## Ti3Pt4Bi4 (space group I-42m)
DFT (r2SCAN) results
in-plane electron effective mass m*<sub>ab</sub>: 0.37 m_e
electron effective mass m<sub>e</sub>* along the c direction: 1.1 m_e